First-principles data

MACE-MPA-0 (machine-learned potential) predicts that Ti2CrAg (space group P4/mmm) (remark: doubtful: it relaxed to a cell whose proportions differ from the given one's by over 8%) has a lowest optical phonon frequency at Γ (imaginary shown as negative) of 90.81 cm-1.

DFT-PBEsol gives Sc4InB2S (space group P-6m2) a lowest optical phonon frequency at Γ (imaginary shown as negative) of 64.37 cm-1, a phonon-induced electrical resistivity parallel to the basal plane at room temperature of 43.22 uOhm cm, a ρ_ph(300 K) along c of 6277 uOhm cm, an electron-phonon coupling strength λ of 1.016 and a conduction-electron mean free path at room temperature of 3.574 nm.

DFT-PBEsol gives tetragonal IrNi2ZnB (space group P4/mmm) a lowest optical phonon frequency at Γ (imaginary shown as negative) of 81.21 cm-1.

DFT (r2SCAN) gives hexagonal Lu2In (space group P63/mmc) a lowest optical phonon frequency at Γ (imaginary shown as negative) of 49.39 cm-1.

PET-OMat-S (machine-learned potential) gives hexagonal CsPbCO3F (space group P-6m2) a lowest optical phonon frequency at Γ (imaginary shown as negative) of -49.34 cm-1.

DFT-PBEsol predicts that VNi2Si2 (space group I4/mmm) has a lowest optical phonon frequency at Γ (imaginary shown as negative) of 158.6 cm-1.

DFT (r2SCAN) predicts that trigonal In2GaAs3 (space group P3m1) has a lowest optical phonon frequency at Γ (imaginary shown as negative) of 41.47 cm-1, a direction-averaged lattice contribution to the thermal conductivity at room temperature of 17.32 W/mK, a phonon thermal conductivity κ_ph in the plane normal to c at room temperature of 17.61 W/mK, a κ_L along the c axis at room temperature of 16.74 W/mK and an average lattice thermal conductivity of the isotopically pure crystal at room temperature of 17.40 W/mK.

DFT (r2SCAN) predicts that rhombohedral Y2ZnPt3 (space group R-3m) (at the lattice parameters of Y2ZnNi3) has a lowest optical phonon frequency at Γ (imaginary shown as negative) of 52.28 cm-1.

SevenNet-0 (machine-learned potential) predicts that orthorhombic B4NAs3 (space group Amm2) has a lowest optical phonon frequency at Γ (imaginary shown as negative) of -436.7 cm-1.

DFT-PBEsol gives monoclinic Ca3MgPAsI2 (space group Pm) a lowest optical phonon frequency at Γ (imaginary shown as negative) of 50.91 cm-1, a mean clamped-ion dielectric constant of 6.549 and a long-wavelength refractive index n_∞ averaged over polarisation directions of 2.559.

MEAM (force field) predicts that tetragonal MoPd8 (space group I4/mmm) has a lowest optical phonon frequency at Γ (imaginary shown as negative) of 107.4 cm-1.

DFT (r2SCAN) predicts that tetragonal Rh4Co (space group I4/m) has a lowest optical phonon frequency at Γ (imaginary shown as negative) of 144.8 cm-1.

r²SCAN+D3(BJ) gives 1T-VTe2 (space group P-3m1) (-3% biaxial strain in the (0001) plane) a lowest optical phonon frequency at Γ (imaginary shown as negative) of 67.01 cm-1.

WC predicts that rhombohedral NaLi2BiBr6 (space group R3) has a lowest optical phonon frequency at Γ (imaginary shown as negative) of 51.11 cm-1.

DFT (r2SCAN) predicts that GeSe2O6 (space group P21/c) (-0.5% biaxial strain in the (100) plane) has a lowest optical phonon frequency at Γ (imaginary shown as negative) of 79.70 cm-1, a mean clamped-ion dielectric constant of 3.350 and a long-wavelength refractive index n_∞ averaged over polarisation directions of 1.830.

DFT-PBEsol predicts that tetragonal LiNa2AgO2 (space group I4/mmm) has a lowest optical phonon frequency at Γ (imaginary shown as negative) of 142.4 cm-1.